Q: What does HSE06 give for tetragonal lithamide?
A: The calculated band gap is 4.88 eV.